Calculated properties

| crystal | method | unit cell volume [Å³] | number of atoms in the cell |
|---|---|---|---|
| CsCl-type YAu | r²SCAN | 46.06 | 2 |